Computed values

Formula  Symmetry  Functional  Unit-cell volume [Å³]  Number of formula units Z  Volume per atom [Å³]
KCsS2  Imm2  r2SCAN  311.2  2  38.90